[vdW-DF3-opt2] TiCdAg₂S₂Te₂ (space group Fmm2): unit-cell volume = 869.9 Å³, number of atoms in the cell = 32
[r²SCAN] Hf₂ZrPb₃O₉ (space group P4/mmm): unit-cell volume = 211.8 Å³, number of formula units Z = 1
[r²SCAN] SiC (space group Pm): unit-cell volume (Z = 16) = 334.7 Å³, volume per atom = 10.46 Å³
[r2SCAN+rVV10] Sn₂NiSrGe (space group I4mm): unit-cell volume (Z = 2) = 222.8 Å³
[rVV10] Co₄Se₄Br₃Cl (space group P1) (remark: doubtful: it relaxed to a cell whose proportions differ from the given one's by over 8%): unit-cell volume = 248.9 Å³, number of formula units Z = 1
[AM05] PtMnTaTi (space group F4̄3m): unit-cell volume = 235.1 Å³, number of formula units Z = 4
[r²SCAN] Ag2Ga2AlO5(OH) (space group P21/m): unit-cell volume = 253.7 Å³, number of formula units Z = 2, volume per atom = 10.57 Å³
[rev-vdW-DF2] MoSe₂ (space group R3̄m): unit-cell volume (hexagonal axes, Z = 6) = 360.5 Å³
[r²SCAN] KLi6RuO6 (space group R-3m): unit-cell volume (hexagonal axes) = 406.6 Å³, number of atoms in the cell = 42, volume per atom = 9.680 Å³
[PET-MAD-S 1.6 (machine-learned potential)] PbZrMg₂ (space group P4/mmm): unit-cell volume = 89.52 Å³, number of atoms in the cell = 4
[PET-MAD-S 1.6 (machine-learned potential)] BeNa₂GeSe₄ (space group I4̄): unit-cell volume = 386.8 Å³, number of atoms in the cell = 16, volume per atom = 24.18 Å³
[r²SCAN] NaLi4AuO4 (space group C2/m): unit-cell volume = 216.4 Å³, number of atoms in the cell = 20
[r²SCAN] SrNb2O3(PO4)2 (space group R-3m): unit-cell volume (hexagonal axes) = 668.2 Å³, number of formula units Z = 3, volume per atom = 13.92 Å³
[r2SCAN+rVV10] NbP₂Se₇ (space group Pbam): unit-cell volume = 1014 Å³, number of atoms in the cell = 40
[r²SCAN] LiRh2Si2 (space group P4/mbm): unit-cell volume (10 atoms) = 133.7 Å³, volume per atom = 13.37 Å³
[vdW-DF-C09] Cd₃SeTe₂ (space group P3̄m1): unit-cell volume (6 atoms) = 154.7 Å³, volume per atom = 25.78 Å³